First-principles data

Within r2SCAN on a learned potential's paths, B migration by the vacancy mechanism in BN (F-43m) (charge: 3, path: the easiest) is found to have a migration energy of 3.69 eV.